{"compound": "Sc2NiPt", "space_group": "Amm2, No. 38", "method": "r²SCAN", "Fermi-level density of states g(EF) in the presence of SOC [per eV per atom]": 0.73, "E_coh (SOC) [eV per atom]": 5.29}